First-principles data

PBEsol+DMFT gives calcium osmium iron phosphide (CaOsFeP2) [No. 119] an electronic specific heat coefficient of 5.420 mJ/(mol K²).
PBEsol+DMFT gives lutetium nickel silicide (LuNi2Si2) [No. 139] an electronic specific heat coefficient of 8.095 mJ/(mol K²).
PBEsol+DMFT gives NbZrCN [No. 160] an electronic specific heat coefficient of 3.500 mJ/(mol K²).
PBEsol+DMFT gives fct CoPt (+2.4% uniaxial strain along [110]) an electronic specific heat coefficient of 45.94 mJ/(mol K²).